Computed values

We ran r2SCAN+rVV10 on MgBe3C2 in P4/nmm and found that its unit cell volume (12 atoms) is 94.20 Å³.

We ran DFT-r2SCAN on CaAgP in P63/mmc and found that its cell volume (Z = 2) is 125.0 Å³.